As measured, H2 (solid, P63/mmc) at ambient pressure has a refractive index of 1.13 (at 514 nm, 4.4 K, parahydrogen). hydrogen [P6<sub>3</sub>/mmc] (under an applied pressure of 4 GPa) was studied in HSE06+BSE, where its binding energy of the lowest Q = 0 exciton equals 1.752 eV, its energy of the lowest optically active exciton equals 7.160 eV and its n<sub>BSE</sub>(589 nm) equals 1.591. FeMnPd<sub>4</sub> [Cmmm] was studied in r2SCAN, where its Mn 3d partial density of states at the Fermi level per eV per Mn atom equals 0.18, its Fe 3d partial density of states at the Fermi level per eV per Fe atom equals 0.87 and its Pd 4d partial density of states at the Fermi level per eV per Pd atom equals 0.24. MgRuSnZr [F-43m] was studied in r2SCAN, where its E(VB) − E(VB−1) equals 0.00 eV. kagome Fe3Sn2 [R-3m] was studied in r2SCAN, where its minimum Fe–Fe interatomic distance equals 2.55 Å and its Fe–Sn nearest-neighbor distance equals 2.67 Å.